Calculated properties

According to r2SCAN+SOC, holes in intermetallic Hf2ZrNi4Bi4 (I-42m) (remark: The undoped crystal's own electrons and holes change the coefficient by 10 μV/K or more up to 10¹⁸ per cm³ at 600 K and up to 10²⁰ at 900 K, and the second set's often at heavier doping and lower temperature too. Those values, of which some even have their sign reversed, hang on the gap, and on giving electrons and holes the same relaxation time. HSE06 gives these bands a gap of 0.63 eV) has a S at carrier concentration 1e+18 cm⁻³ and T = 600 K of 411 μV K⁻¹, a S at carrier concentration 1e+19 cm⁻³ and T = 600 K of 472 μV K⁻¹, a S at carrier concentration 1e+20 cm⁻³ and T = 600 K of 284 μV K⁻¹ and a S at carrier concentration 1e+21 cm⁻³ and T = 600 K of 120 μV K⁻¹.
According to r2SCAN+SOC, holes in zinc platinum oxide Zn2Pt3O8 (C2/m) has a S at carrier concentration 1e+18 cm⁻³ and T = 600 K of 728 μV K⁻¹, a S at carrier concentration 1e+19 cm⁻³ and T = 600 K of 530 μV K⁻¹, a S at carrier concentration 1e+20 cm⁻³ and T = 600 K of 335 μV K⁻¹ and a S at carrier concentration 1e+21 cm⁻³ and T = 600 K of 159 μV K⁻¹.